First-principles data

Crystal; Symmetry; Theory; Energy relative to the ordered Pmc21 structure [meV/atom]
MgCdTe2; Pmn21; DFT-HSE06; -0.182